According to r²SCAN, Fe2B3 (P63/mmc) has an energy of formation of -0.04 eV/atom.